First-principles data

At the r2SCAN + SOC level, SrPtGeO₅ (space group C2/c, No. 15) (remark: The undoped crystal's own electrons and holes change the coefficient by 10 μV/K or more up to 10¹⁹ per cm³ at 600 K and up to 10²⁰ at 900 K, and the second set's often at heavier doping and lower temperature too. Those values, of which some even have their sign reversed, hang on the gap, and on giving electrons and holes the same relaxation time. r2SCAN usually makes a gap too narrow. HSE06 gives these bands a gap of 1.90 eV) shows an undoped Seebeck coefficient at 600 K in the density-of-states scattering model of -470 μV K⁻¹ and an undoped Seebeck coefficient at 900 K in the density-of-states scattering model of -281 μV K⁻¹.

At the r2SCAN meta-GGA level, trirutile MgSb₂O₆ shows a Sb 5s electron count per atom (filled states) of 0.7, an occupied Sb 5s band center relative to the valence band maximum of -8.48 eV, a Sb 5p electron count per atom (filled states) of 1.1, an occupied Sb 5p band center relative to the valence band maximum of -4.97 eV, an O 2p electron count per atom (filled states) of 5.1 and an occupied O 2p band center relative to the valence band maximum of -2.71 eV.

At the r2SCAN meta-GGA level, intermetallic Ti₃Ga₄ (space group I4/mmm, No. 139) (remark: metallic, and in good metals electrons carry most of the heat) shows a Pugh's ductility index (B/G) of 1.72, a longitudinal sound velocity of 5.84 km/s, a shear wave velocity of 3.34 km/s, a mean sound speed of 3.71 km/s, a Debye temperature TD of 438 K and a minimum lattice thermal conductivity of 1.1 W/m-K.

According to r2SCAN meta-GGA, inverse spinel MgFe₂O₄ (space group Imma, No. 74) (remark: in the model cell's axes, which needn't be the real crystal's) has a c11 of 304 GPa, a c13 of 135 GPa, a c33 of 272 GPa, a c44 of 99.3 GPa and a c66 of 63.7 GPa.

At the r2SCAN+rVV10 level, the indium aluminum antimonide In₇AlSb₈ (space group F4̄3m, No. 216) shows a B0 of 47 GPa.

According to r2SCAN + SOC, mobile holes (h⁺) in sodium niobium nitride NaNbN₂ (space group R3̄m, No. 166) has a highest power factor normalised by the relaxation time at 300 K with a Seebeck coefficient of magnitude no less than 100 microvolts per K of 17 ×10¹⁰ W/(m K² s).

At the r2SCAN + SOC level, holes in Zr3Pd4As4 (space group Pm) (remark: The undoped crystal's own electrons and holes change the coefficient by 10 μV/K or more up to 10²⁰ per cm³ at 300 K, up to 10²¹ at 600 K and up to 10²¹ at 900 K, and the second set's often at heavier doping and lower temperature too. Those values, of which some even have their sign reversed, hang on the overlap, and on giving electrons and holes the same relaxation time. r2SCAN can close a real gap. HSE06 gives these bands no gap) shows a 900 K Seebeck coefficient when doped to 1e+18 carriers per cubic centimeter of 6 μV K⁻¹, a 900 K Seebeck coefficient when doped to 1e+19 carriers per cubic centimeter of 6 μV K⁻¹, a 900 K Seebeck coefficient when doped to 1e+20 carriers per cubic centimeter of 10 μV K⁻¹ and a 900 K Seebeck coefficient when doped to 1e+21 carriers per cubic centimeter of 37 μV K⁻¹.

According to r2SCAN meta-GGA, intermetallic Rh₃Ir₂Cu (space group P4/mmm, No. 123) has a ħω_p of 6.79 eV, an rms Fermi velocity ⟨v_F²⟩^(1/2) of 4.89 ×10⁵ m/s, an electrical resistivity times electron MFP of 5.60 ×10⁻¹⁶ Ω m², a ħω_p,min of 5.91 eV, an ωp,max of 7.20 eV and a ρ0λ along the best axis of 5.07 ×10⁻¹⁶ Ω m².

According to r2SCAN+rVV10, Rb₂TcIBr₅ (space group I4mm, No. 107) has an average spin moment per Tc atom including induced moments of 3 Bohr magnetons.

As measured, unstrained GdVO4 (I41/amd) has a density of 5.47 g/cm³ (single crystal). As measured, unstrained GdVO4 (zircon type, I41/amd) has a = 7.211, c = 6.35 Å (X-ray diffraction). At the GGA-PBEsol level, GdVO4 (space group I41/amd) (+1% uniaxial strain along [110]) shows an a-axis length of 7.198 angstrom, a c of 6.296 angstrom, a calculated density of 5.543 g cm⁻³, an average nearest-neighbor distance of 1.815 angstrom, a shortest O–X distance (X in the first shell) of 1.711 angstrom and a maximum distance from O to its first-shell neighbors of 1.711 angstrom.

At the r2SCAN+rVV10 level, Y₂MoO₆(100) [C2/c] on a CaF₂(110) [Fm3̄m] substrate shows a work of separation of 0.891 J/m², a d_min (film–substrate) of 2.19 angstrom and an interface dipole (ID) of 1.98 eV.

At the r2SCAN meta-GGA level, the barium nickel copper silicide BaNiCuSi (space group P6₃mc, No. 186) shows an optical reflectivity R at 450 nm of 37 %, an optical reflectivity R at 550 nm of 50 %, an optical reflectivity R at 633 nm of 56 % and an optical reflectivity R at 650 nm of 56 %.

According to r2SCAN meta-GGA, CeSbO₄Cl (space group C2/m, No. 12) has an E_hull of 87 meV/atom, a crystal binding energy relative to isolated atoms of 4.96 eV per atom, a calculated density of 4.87 g cm⁻³ and a DFT+SOC formation energy of -2.220 eV per atom.

According to MS2, theta-Fe₄Al₁₃ has a ΔEf of -0.25 eV per atom.

According to r2SCAN meta-GGA, intermetallic CaHfNi₁₀ (space group Pmmm, No. 47) has an average volume per atom of 12.9 Å^3/atom.

At the r2SCAN meta-GGA level, the calcium niobium oxide CaNb₄O₁₁ (space group P6₃22, No. 182) shows a root-mean-square displacement of calcium along the c axis at 298 K of 0.101 angstrom, a u_rms,⊥c(Ca, 298 K) of 0.092 angstrom, a root-mean-square displacement of niobium along the c axis at 298 K of 0.070 angstrom, a u_rms,⊥c(Nb, 298 K) of 0.078 angstrom, a root-mean-square displacement of oxygen along the c axis at 298 K of 0.085 angstrom and a u_rms,⊥c(O, 298 K) of 0.092 angstrom.